Calculated properties

fluorite-type nickel disilicide by DFT (LDA) -> volume of the unit cell (Z = 4) 153.2 Å³, volume per atom 12.77 Å³
trigonal BaTiWO₆ [P312] by DFT-r2SCAN -> volume of the unit cell 133.5 Å³, number of formula units Z 1
monoclinic diyttrium triselenide (Y₂Se₃) [C2/m] by DFT-HSE06 -> volume of the unit cell (20 atoms) 577.8 Å³
orthorhombic BaHgS₂ [Pmc2₁] by DFT-r2SCAN -> volume of the unit cell (16 atoms) 463.7 Å³, volume per atom 28.98 Å³